Simulation summary

Formula	Symmetry	Case	Theory	Remark	Result
Rb3KAg2Sb2	No. 6	-	r2SCAN+rVV10	-	avg. Bader charge (Rb) 0.72 e; avg. Bader charge (K) 0.75 e; avg. Bader charge (Ag) -0.34 e; avg. Bader charge (Sb) -1.12 e
Ta6Nb5Rh	No. 71	wavelength: 633, thickness: 10	PBEsol, from the optical spectrum	-	Drude plasma frequency 6.08 eV
LaRh2Si2N	No. 139	under biaxial strain of +1.5% in the (100) plane	DFT-r2SCAN	-	lowest optical phonon frequency at Γ (imaginary shown as negative) 103.2 cm-1
Ag2Ga5Al5	C2/m	-	DFT-r2SCAN	-	silver 4d occupation number per atom 9.7; normalized first moment of the occupied Ag 4d projected density of states about EF -5.87 eV; gallium 4s occupation number per atom 1.2; normalized first moment of the occupied Ga 4s projected density of states about EF -5.54 eV; gallium 4p occupation number per atom 2.0; normalized first moment of the occupied Ga 4p projected density of states about EF -4.11 eV
AlV2O4	R-3m	-	DFT-r2SCAN	-	area-averaged γ of the equilibrium crystal shape (ECS) 1.97 J/m²; flatness of the Wulff construction 1.01; crystal elongation from the Wulff construction 1; Wulff shape sphericity Ψ 0.96; E_f of a 5 nm nanoparticle -2.678 eV per atom
MgAlSi	P4/nmm	-	DFT-r2SCAN	-	ΔEf 0.00 eV per atom
Ca2Ti2SnO8	No. 12	[001] axis strained uniaxially by +3%	DFT-PBEsol	-	calculated Eg^dir 3.089 eV
Ba3Ga8	No. 71	-	DFT-r2SCAN	-	Ba 5d contribution to N(EF) in states per eV per Ba atom 0.38; Ga 4s contribution to N(EF) in states per eV per Ga atom 0.027; Ga 4p contribution to N(EF) in states per eV per Ga atom 0.31
M'-DyTaO4	-	(11-1) surface plane, top layer O, then 2 O	DFT-r2SCAN	4f levels left out	ESS − EV (filled surface states) 0.27 eV; mean in-plane tensile surface stress 2.5 N/m
Mg7Rh2Sn2	Immm	-	DFT-r2SCAN	metallic, and in good metals electrons carry most of the heat	longitudinal sound velocity 4.61 km/s; S-wave velocity VS 2.38 km/s; mean sound velocity vm 2.66 km/s; ΘD 294 K; κ_min 0.72 W/m-K
BaMgP2O7	No. 14	hole carriers	HSE06 + spin-orbit coupling	The holes are so heavy that they may hop rather than move in bands, which the calculation assumes	900 K Seebeck coefficient when doped to 1e+18 carriers per cubic centimeter 840 μV K⁻¹; 900 K Seebeck coefficient when doped to 1e+19 carriers per cubic centimeter 642 μV K⁻¹; 900 K Seebeck coefficient when doped to 1e+20 carriers per cubic centimeter 443 μV K⁻¹; 900 K Seebeck coefficient when doped to 1e+21 carriers per cubic centimeter 246 μV K⁻¹
CoMnSe2	No. 115	-	DFT-r2SCAN	-	maximum on-site magnetic moment 4.19 μB; net magnetization 0.00 T; energy advantage of parallel spin alignment over the best alternative arrangement -189 meV per magnetic atom
Rb2TcI2Cl4	No. 139	-	r2SCAN + spin-orbit coupling	-	mL(Tc) with spins along the c direction -0.042 μB; mL(Cl) with spins along the c direction 0.004 μB; chlorine orbital moment m_orb for S ∥ a 0.002 μB
WAl	-	(001) film, about 12 Å thick ({100} on the underlying cubic axes), with Cu for the outermost Al	WC	-	calculated band-gap energy 0.00 eV
SrBON	No. 14	-	DFT-r2SCAN	-	stiffness coefficient c46 5.3 GPa
AuHf electrode on a-Al2O3	-	-	DFT-r2SCAN	a learned potential made the glass; this method failed a lab check: effective work function on HfO₂	WF_eff 3.80 eV